Computed values

## orthorhombic ScZnCsS3 (#63)
r2SCAN+rVV10 results
Zn–S nearest-neighbor distance: 2.29 Å
Sc–S nearest-neighbor distance: 2.61 Å
Cs–S nearest-neighbor distance: 3.48 Å